{"compound": "As4Ni3PdTi3", "space_group": "Pm", "method": "r2SCAN meta-GGA", "shortest Ni–As distance [Å]": 2.29, "shortest Pd–As distance [Å]": 2.45, "shortest Ti–As distance [Å]": 2.54}
{"compound": "GePt7", "space_group": "Fm-3m", "system": "neutral missing Pt atom (v_Pt) (next to 12 Pt), Pt-rich environment, 32 atoms per supercell", "method": "r2SCAN meta-GGA", "formation energy E_f [eV]": 0.9}
{"compound": "ZrSe2(0001) with a LaVO4(001) overlayer", "method": "r2SCAN+rVV10 with HSE06 band edges", "ΔE_v (LaVO4 relative to ZrSe2) [eV]": -2.49, "ΔE_c (LaVO4 relative to ZrSe2) [eV]": 1.78}
{"compound": "Au2S2Sb", "space_group": "C2/m", "system": "holes in the valence band", "method": "r2SCAN + SOC", "remark": "The undoped crystal's own electrons and holes change the coefficient by 10 μV/K or more up to 10¹⁸ per cm³ at 600 K and up to 10¹⁹ at 900 K, and the second set's often at heavier doping and lower temperature too. Those values, of which some even have their sign reversed, hang on the gap, and on giving electrons and holes the same relaxation time. r2SCAN usually makes a gap too narrow. HSE06 gives these bands a gap of 1.18 eV", "(PF/τ)_max (300 K) [×10¹⁰ W/(m K² s)]": 12, "(PF/τ)_max (600 K) [×10¹⁰ W/(m K² s)]": 29, "(PF/τ)_max (900 K) [×10¹⁰ W/(m K² s)]": 39}
{"compound": "SnY", "space_group": "Pnma", "method": "r2SCAN meta-GGA", "N(E_F) [per eV per atom]": 0.44}
{"compound": "C20H17ClN2O4", "space_group": "P1", "method": "r2SCAN+rVV10", "hull distance [meV atom⁻¹]": 385, "E_coh [eV atom⁻¹]": 4.97, "crystallographic density D_x [g/cc]": 1.53}
{"compound": "CIPS (CuInP2S6)", "system": "holes in the valence band", "method": "r2SCAN + SOC", "Seebeck coefficient S at T = 600 K and doping concentration 1e+18 cm⁻³ [μV/K]": 730, "Seebeck coefficient S at T = 600 K and doping concentration 1e+19 cm⁻³ [μV/K]": 532, "Seebeck coefficient S at T = 600 K and doping concentration 1e+20 cm⁻³ [μV/K]": 336, "Seebeck coefficient S at T = 600 K and doping concentration 1e+21 cm⁻³ [μV/K]": 154}
{"compound": "BaSr4", "space_group": "C2/m", "method": "r2SCAN meta-GGA", "E_f [eV atom⁻¹]": 0.0}
{"compound": "NZr4", "space_group": "Pm-3m", "method": "OFR2", "DOS near E_F (about ±0.2 eV) [states/eV per atom]": 0.814}
{"compound": "Ni5Ru3", "space_group": "Cmmm", "method": "r2SCAN meta-GGA", "crystallographic density D_x [g/cc]": 10.59, "mean nearest-neighbour (NN) spacing [Å]": 2.534, "lattice parameter along the a axis [Å]": 7.202, "unit-cell parameter b [Å]": 7.218, "c [Å]": 3.599, "average of the 12 shortest interatomic distances from the Ru site [Å]": 2.550}
{"compound": "CrNbO4", "space_group": "C2/m", "method": "r2SCAN+U", "max. phonon frequency [1/cm]": 985, "maximum longitudinal phonon frequency at the Gamma point [1/cm]": 979, "average phonon frequency [1/cm]": 406, "first-moment Debye temperature [K]": 779, "widest phononic band gap [1/cm]": 0, "zero-point vibrational energy (ZPVE) [meV atom⁻¹]": 75.5}
{"compound": "Ca5Cr2N7", "space_group": "P-1", "method": "r2SCAN meta-GGA", "mean atomic volume [Å³ per atom]": 14}